{"formula": "AuAg4Sn", "sg": "#12", "xc": "r2SCAN", "cell volume per atom [Å3/atom]": 18.3}
{"formula": "Na2AgPtO4", "sg": "#10", "xc": "r2SCAN", "ΔE_hull [meV/atom]": 30, "cohesive energy [eV per atom]": 3.77, "density ρ [g/cc]": 7.05, "ΔEf with SOC [eV per atom]": -1.025}
{"formula": "Sc2Zr5Al", "sg": "#38", "xc": "r2SCAN", "product of resistivity and electron mean free path along the least favourable axis [×10⁻¹⁶ Ω m²]": 25.9}
{"formula": "Bi2Sb2S3", "sg": "R-3m", "case": "at 300 K", "xc": "r2SCAN+rVV10", "cubic anharmonic force as a percentage of the harmonic force at classical thermal displacements": 20, "percentage share of four-phonon interactions in the scattering of heat-conducting phonons": 14, "wave-like tunneling share of κL in percent": 8}
{"formula": "K2In2B2P4O16(OH)2", "sg": "#2", "xc": "r2SCAN shifted to the HSE06 gap", "threshold energy for direct absorption of 1 per micrometer [eV]": 6.91, "computed absorption onset relative to the band gap [eV]": 0.59, "threshold energy for direct absorption of 10 per micrometer [eV]": 7.63, "optical absorption coefficient for vertical transitions at a wavelength of 589 nm [per μm]": 0.00, "theoretical maximum power conversion efficiency of a 0.5 μm thick solar cell from direct absorption [%]": 0.0}
{"formula": "NiIrO4", "sg": "#113", "xc": "r2SCAN+U", "density ρ [g/cc]": 8.61, "energy relative to the most stable decomposition products [meV/atom]": 25, "total DOS at the Fermi energy [per eV per atom]": 0.27}
{"formula": "TiRhP", "sg": "P-62m", "xc": "r2SCAN", "Im ε_inter at ħω = 3 eV": 16, "Im ε_inter at ħω = 5 eV": 7.8}
{"formula": "GaAlS3", "sg": "#9", "xc": "r2SCAN", "average electron effective mass [m₀]": 0.45}
{"formula": "Nb2AlC(0001) [P63/mmc]/Ta2N(0001) [P-31m]", "xc": "r2SCAN+rVV10", "interface separation energy [J m-2]": 5.98, "d_min (film–substrate) [angstrom]": 2.20, "interfacial contact potential [eV]": 0.0379}
{"formula": "Tc3O8", "sg": "#123", "xc": "r2SCAN", "remark": "the magnetic order is undecided", "highest magnetic moment on any atom [μ_B]": 0.46, "magnetic polarization J [T]": 0.00, "Fermi-level spin polarization magnitude [%]": 0.00, "energy advantage of parallel spin alignment over the best alternative arrangement [meV per magnetic atom]": -1}
{"formula": "CaNi2Si2", "sg": "#129", "xc": "r2SCAN", "plasma frequency [eV]": 5.11, "Fermi velocity vF (rms) [×10⁵ m/s]": 5.56, "λ × ρ0 [×10⁻¹⁶ Ω m²]": 10.8, "ħω_p,min [eV]": 3.71, "largest intraband plasma frequency [eV]": 5.68, "resistivity × MFP along the best axis [×10⁻¹⁶ Ω m²]": 8.35}
{"formula": "K2PdHgH6", "sg": "#225", "xc": "r2SCAN shifted to the HSE06 gap", "long-wavelength refractive index": 2.89, "ε∞": 8.37, "n at 589 nm": 4.09, "threshold energy for direct absorption of 1 per micrometer [eV]": 1.58, "computed absorption onset relative to the band gap [eV]": 0.01, "threshold energy for direct absorption of 10 per micrometer [eV]": 1.74}
{"formula": "HgGeTeO6", "sg": "#149", "xc": "r2SCAN", "E(VB) − E(VB−1) [eV]": 0.00}
{"formula": "green phase BaLu2CuO5", "xc": "r2SCAN", "ΔE_hull [meV/atom]": 1, "cohesive energy [eV per atom]": 6.17, "density ρ [g/cc]": 8.87}
{"formula": "MnPd2Sn4", "sg": "#166", "xc": "r2SCAN", "net magnetization [μB per atom]": 0.00}
{"formula": "ordered MgTe0.5S0.5", "sg": "#160", "xc": "r2SCAN+rVV10", "ΔE_hull [meV/atom]": 97, "cohesive energy [eV per atom]": 3.57, "density ρ [g/cc]": 3.14, "ΔEf with SOC [eV per atom]": -1.262}
{"formula": "Fr2PbBr2Cl2", "sg": "#139", "xc": "HSE06", "computed VBM–CBM gap [eV]": 3.25}
{"formula": "Ag2MgGeS4", "sg": "#31", "case": "free holes", "xc": "r2SCAN+SOC", "S at carrier concentration 1e+18 cm⁻³ and T = 900 K [μV K⁻¹]": 737, "S at carrier concentration 1e+19 cm⁻³ and T = 900 K [μV K⁻¹]": 539, "S at carrier concentration 1e+20 cm⁻³ and T = 900 K [μV K⁻¹]": 342, "S at carrier concentration 1e+21 cm⁻³ and T = 900 K [μV K⁻¹]": 156}
{"formula": "Cs4CdFeF8", "sg": "Cmmm", "xc": "HSE06", "cell volume per atom [Å3/atom]": 20.8}
{"formula": "K6RhF12", "sg": "#2", "xc": "r2SCAN", "mean atoms-in-molecules (AIM) charge on K [e]": 0.90, "mean atoms-in-molecules (AIM) charge on Rh [e]": 2.01, "mean atoms-in-molecules (AIM) charge on F [e]": -0.62}
{"formula": "Ti2NAs", "sg": "#160", "xc": "PBEsol", "DOS within ~0.2 eV of EF [states/eV per atom]": 0.230, "mean magnitude of the group velocity on the Fermi surface [10⁵ m/s]": 3.652, "G_VRH [GPa]": 125.6, "VRH-averaged elastic modulus E [GPa]": 310.0, "elastic constant C11 [GPa]": 326.6, "elastic constant C12 [GPa]": 103.6}
{"formula": "CuSn2", "sg": "#140", "xc": "r2SCAN", "bare intraband plasma frequency ħω_p [eV]": 7.81, "minimum principal-axis bare plasma energy ħω_p,min [eV]": 7.67, "lowest plasmon energy [eV]": 13.63, "−ε′/ε″ (633 nm)": 1.0, "solar absorptance of an opaque sample [%]": 18, "luminous transmittance of a 10 nm thick film [%]": 11}
{"formula": "C5H7NO3", "sg": "#43", "xc": "r2SCAN+rVV10", "n-type DOS effective mass [m₀]": 12, "effective density of states in the conduction band at 300 K [per cm³]": 1e+21, "energy of the next conduction band above the lowest one [eV]": 0.00, "hole effective mass [m₀]": 13, "density of states effective mass of holes [m₀]": 14, "effective density of states in the valence band at 300 K [per cm³]": 1.3e+21}
{"formula": "SrZnO2", "sg": "Pnma", "case": "at 300 K", "xc": "r2SCAN", "lattice heat conductivity [W/m·K]": 5.2, "kL (no isotope scattering) [W/m·K]": 5.3, "phonon thermal conductivity κph in grains of size 100 nm [W/m·K]": 3.9, "lattice component of thermal diffusivity [mm²/s]": 2.0, "volumetric heat capacity at constant volume [MJ/(m³ K)]": 2.56, "Cv-weighted anharmonic phonon linewidth as % of frequency": 2.7}
{"formula": "a-ZrO2–largely disordered Ir3La interface", "xc": "r2SCAN with HSE06 band edges", "remark": "a learned potential made the glass; doubtful", "p-type Schottky barrier height [eV]": 3.875}
{"formula": "Sr2TeCl2", "sg": "#164", "xc": "r2SCAN+rVV10", "formation energy per atom [eV per atom]": -2.56}
{"formula": "NiPtAl2", "sg": "P4/mmm", "xc": "r2SCAN with the RPA's correction", "RPA-corrected average energy of a set of vacancies [eV]": 0.70}
{"formula": "ordered ScTa0.1Nb0.9O4", "sg": "#5", "xc": "r2SCAN", "shear modulus [GPa]": 95, "Young modulus [GPa]": 246}
{"formula": "YBiO3", "sg": "#62", "xc": "r2SCAN shifted to the HSE06 gap", "a-axis refractive index at 589 nm": 2.27, "refractive index for 589 nm light polarised parallel to the b-axis": 2.30, "refractive index for 589 nm light polarised parallel to the c-axis": 2.34}
{"formula": "La5Co2", "sg": "#15", "case": "(100)-oriented surface, top layer La, then Co", "xc": "r2SCAN", "average surface stress (fxx + fyy)/2 (positive in tension) [N/m]": 0.6}
{"formula": "YNi5P3", "sg": "#63", "xc": "r2SCAN", "⟨ε2^inter⟩ (800–2500 nm)": 34}
{"formula": "Ni2PdAgIn2", "sg": "#38", "xc": "MACE-MPA-0 (machine-learned potential)", "lowest q = 0 optical phonon frequency ν_opt (minus sign if imaginary) [1/cm]": 22.90}